Computed values

Calculations on Mg2Te2O7 [Cm] with r²SCAN yield a heat capacity at constant volume (50 K) of 34 J/(mol K), a heat capacity at constant volume (100 K) of 85 J/(mol K), a heat capacity at constant volume (200 K) of 160 J/(mol K), a heat capacity at constant volume (298 K) of 202 J/(mol K), a heat capacity at constant volume (600 K) of 251 J/(mol K) and a heat capacity at constant volume (1000 K) of 265 J/(mol K).
With r²SCAN, we obtain for Mg4Ag2Al [R-3m] an energy above the ground-state hull of 82 meV/atom, a cohesive energy (E_coh) of 2.38 eV atom⁻¹, a density of states at the Fermi level of 0.32 per eV per atom, an unenhanced Sommerfeld coefficient γ of 5.25 mJ/(mol K²) and a mass per unit volume of 4.06 g/cm3.
Calculations on Zr2Ir3PtSi4 [P-4m2] with r²SCAN yield an energy above the ground-state hull of 46 meV/atom, a cohesive energy (E_coh) of 6.70 eV atom⁻¹, a density of states at the Fermi level of 0.28 per eV per atom, an unenhanced Sommerfeld coefficient γ of 6.7 mJ/(mol K²), a mass per unit volume of 11.22 g/cm3 and a formation energy per atom including spin-orbit coupling of -0.974 eV atom⁻¹.
With PET-OMAD-S (machine-learned potential), we obtain for SnMg2SiP4 [I-4] a mean coefficient of linear thermal expansion at T = 300 K of 3.073 ×10⁻⁶ K⁻¹, a heat-capacity-weighted average of the mode Grüneisen parameters at 300 K of 0.385, a heat capacity at 300 K under constant pressure of 172.72 J/(mol K) and a S(298.15 K) of 207.36 J/(mol K).
Calculations on VPdCuO6 [P-421m] with r2SCAN, harmonic, at constant volume yield a harmonic phonon specific heat C_ph at 298 K using the r2SCAN functional of 166.5 J/(mol K).
Calculations on CuSc2La [P4/mmm] with r²SCAN yield an energy above the ground-state hull of 97 meV/atom, a cohesive energy (E_coh) of 4.03 eV atom⁻¹, a density of states at the Fermi level of 1.21 per eV per atom, an unenhanced Sommerfeld coefficient γ of 11.44 mJ/(mol K²) and a mass per unit volume of 5.11 g/cm3.
Calculations on wurtzite AlN [P63mc] with PET-OMAD-S (machine-learned potential) yield a mean coefficient of linear thermal expansion at T = 300 K of 3.436 ×10⁻⁶ K⁻¹, a heat-capacity-weighted average of the mode Grüneisen parameters at 300 K of 0.819, a heat capacity at 300 K under constant pressure of 30.76 J/(mol K) and a S(298.15 K) of 21.12 J/(mol K). Experimentally, it has a linear thermal expansion coefficient of 4.6 10⁻⁶/K (hexagonal), a heat capacity of 30.8 J/(mol K) (ceramic, 95% purity, zero open porosity) and a standard entropy of 20.17 J/(mol K) (298.15 K).
Calculations on Ta4AuCo2Se12 [C2/m] with r2SCAN+rVV10 yield an energy above the ground-state hull of 7 meV/atom, a cohesive energy (E_coh) of 4.90 eV atom⁻¹, a density of states at the Fermi level of 0.22 per eV per atom, an unenhanced Sommerfeld coefficient γ of 10.1 mJ/(mol K²), a mass per unit volume of 8.08 g/cm3 and a formation energy per atom including spin-orbit coupling of -0.711 eV atom⁻¹.
With r²SCAN, we obtain for Cu5Pd2Rh [I4/mmm] an energy above the ground-state hull of 61 meV/atom, a cohesive energy (E_coh) of 4.17 eV atom⁻¹, a density of states at the Fermi level of 0.61 per eV per atom, an unenhanced Sommerfeld coefficient γ of 11.52 mJ/(mol K²) and a mass per unit volume of 10.34 g/cm3.
With r²SCAN, we obtain for InY2 [Pnma] an energy above the ground-state hull of 9 meV/atom, a cohesive energy (E_coh) of 4.03 eV atom⁻¹, a density of states at the Fermi level of 0.73 per eV per atom, an unenhanced Sommerfeld coefficient γ of 5.16 mJ/(mol K²) and a mass per unit volume of 5.61 g/cm3.
Calculations on Hg2K4PoSe [I41/amd] with r2SCAN+rVV10, harmonic yield a ratio of the frequencies just above and just below the lowest phonon gap in r2SCAN (1 for a gapless spectrum) of 1, a r2SCAN ZPE of 15.1 meV/atom and a r2SCAN phonon entropy S_ph(298 K) of 420.0 J/(mol K).
Calculations on Ti4Co7Ni [P2/m] (at 20 GPa) with PBEsol+DMFT yield a γ of 52.92 mJ/(mol K²).
With r2SCAN+U, we obtain for NiLiPO4 [Cmcm] a phonon entropy at 50 K of 2.8 J/(mol K), a phonon entropy at 100 K of 18.9 J/(mol K), a phonon entropy at 200 K of 62.3 J/(mol K), a phonon entropy at 298 K of 103.6 J/(mol K), a phonon entropy at 600 K of 198.8 J/(mol K) and a phonon entropy at 1000 K of 280.7 J/(mol K).
Calculations on Ag3Pr2CsTe5 [Cmcm] with r2SCAN+rVV10 yield a heat capacity at constant volume (50 K) of 165 J/(mol K), a heat capacity at constant volume (100 K) of 236 J/(mol K), a heat capacity at constant volume (200 K) of 264 J/(mol K), a heat capacity at constant volume (298 K) of 270 J/(mol K), a heat capacity at constant volume (600 K) of 273 J/(mol K) and a heat capacity at constant volume (1000 K) of 274 J/(mol K).
Calculations on IrRh6Ni [C2/m] with r²SCAN yield an energy above the ground-state hull of 20 meV/atom, a cohesive energy (E_coh) of 5.54 eV atom⁻¹, a density of states at the Fermi level of 1.16 per eV per atom, an unenhanced Sommerfeld coefficient γ of 21.84 mJ/(mol K²), a mass per unit volume of 13.39 g/cm3 and a formation energy per atom including spin-orbit coupling of 0.003 eV atom⁻¹.
Calculations on CuPtS2 [Pmna] with PBEsol+DMFT (remark: doubtful: differences from other cells or methods may come from unequal k-meshes, smearings or other settings) yield a γ of 3.344 mJ/(mol K²).